Computed values

Calculations on trigonal CSe2 [P-3m1] with MACE-MPA-0 (machine-learned potential) (remark: doubtful: it includes the strain energy of another functional's geometry) yield a total energy with respect to the R-3c structure of 724.9 meV per atom.